Computed values

SrCa(CO3)2 (space group C2/c) | DFT-r2SCAN | r2SCAN gap without the coupling: 5.43 eV
Ga2CaTeO6 (space group #15) | DFT-r2SCAN | r2SCAN gap without the coupling: 3.49 eV
C15H10Br2O (space group #2) | DFT-r2SCAN | r2SCAN gap without the coupling: 4.01 eV
Cd(NO3)2·4H2O (space group #43) | DFT-r2SCAN | r2SCAN gap without the coupling: 4.19 eV